Computed values

crystal; space group; method; result
Ge5Sn3; R3m; AM05; "cell volume (hexagonal axes) 670.0 Å³; number of atoms in the cell 24"
Pb₂Ge₂SeTe₃; R3̄m; r2SCAN; volume of the unit cell (hexagonal axes, 24 atoms) 703.7 Å³
CaZnAs; C2/m; r2SCAN; unit cell volume (12 atoms) 271.9 Å³
MgHg2Se2Te; Cmc21; r2SCAN; unit cell volume (Z = 4) 726.7 Å³
LiSnVO₄; Imma; PBE+U; cell volume (Z = 4) 336.8 Å³
SrAl₂C₂; P3̄m1; PET-MAD-S 1.6 (machine-learned potential); unit cell volume (Z = 1) 71.22 Å³
Au₂AgZn; P4/mmm; r2SCAN; "unit-cell volume 66.00 Å³; number of formula units Z 1"
GaGeSe; R3̄m; HSE06+D3; "volume of the conventional unit cell (hexagonal axes) 441.5 Å³; number of atoms in the cell 18; volume per atom 24.53 Å³"
NbW₃Ti₂C₃; P3m1; r2SCAN; "cell volume 115.1 Å³; number of formula units Z 1"
TaCoNi₂Al₄; P4/mmm; r2SCAN; "unit cell volume 104.5 Å³; number of formula units Z 1"
δ-NbN; -; PET-MAD-S 1.6 (machine-learned potential); cell volume V (8 atoms) 86.34 Å³
Sr₂Cu₂ZnO₂S₂; I4/mmm; PBEsol; cell volume (18 atoms) 274.9 Å³
BaSrAgBi; F4̄3m; PET-OMat-S (machine-learned potential); cell volume V (16 atoms) 573.7 Å³
YGaAl₂N₄; Pmm2; PBEsol; "unit cell volume (Z = 1) 98.20 Å³; volume per atom 12.27 Å³"
Ag₃NbSe₄; P4̄3m; AM05; cell volume (8 atoms) 229.3 Å³
SrCaO₄; P2/c; LDA; "cell volume 156.7 Å³; number of formula units Z 2"
MgZn₂CdTe₄; Pm; PBEsol; "volume of the conventional unit cell 245.6 Å³; number of atoms in the cell 8"
Ga₃Al₄P₆Bi; R3m; PET-MAD-S 1.6 (machine-learned potential); volume of the conventional unit cell (hexagonal axes, Z = 3) 914.8 Å³
In2Ga2PAs3; P3m1; PET-OMAD-S (machine-learned potential); "unit cell volume 198.2 Å³; number of atoms in the cell 8"
VTiCN; R3m; revPBE; volume of the unit cell (hexagonal axes, Z = 3) 114.2 Å³
Bi₄STeSe₄; Cm; r²SCAN+D3(BJ); "unit cell volume 592.7 Å³; number of atoms in the cell 20; volume per atom 29.64 Å³"
Ca₃EuCl₄F₄; P4mm; r2SCAN; "cell volume 212.2 Å³; number of formula units Z 1; volume per atom 17.68 Å³"
Y2InN; P63/mmc; PBEsol; "cell volume V 164.9 Å³; number of atoms in the cell 8; volume per atom 20.61 Å³"
Sr₂Cu₃O₄Cl₂; I4/mmm; r2SCAN; "cell volume (22 atoms) 378.8 Å³; volume per atom 17.22 Å³"
LaY₃Hf₂Ta₂N₁₀; P1; r2SCAN; "cell volume V 265.7 Å³; number of atoms in the cell 18"
Fr₅Br₂I₃; C2/m; SOGGA; "unit cell volume 1087 Å³; number of formula units Z 2"
GaYN2; P-3m1; rev-vdW-DF2; "unit cell volume 115.5 Å³; number of atoms in the cell 8"
(HF)₄(ClF); P1; r²SCAN+D4; "cell volume V 129.7 Å³; number of formula units Z 1"
Sr₅As₂S₂; Pnma; r2SCAN; unit cell volume (Z = 4) 1106 Å³
BaZnGa₂Cd; I4̄m2; PET-MAD-S 1.6 (machine-learned potential); unit cell volume (10 atoms) 234.5 Å³
Cs2La2ZnCdSe6; Amm2; r2SCAN; "unit cell volume 815.4 Å³; number of atoms in the cell 24"
AuSn₅Sb₄; I4/mmm; PET-OMat-S (machine-learned potential); unit cell volume (20 atoms) 570.9 Å³